First-principles data

## orthorhombic Mg$_2$ZrSn$_2$Se$_8$ [#19]
DFT (r2SCAN) results
total magnetic moment per formula unit: 0.00 μB

## monoclinic Hg$_2$As$_3$P [#8]
DFT (r2SCAN) results
total magnetic moment per formula unit: 0.00 μB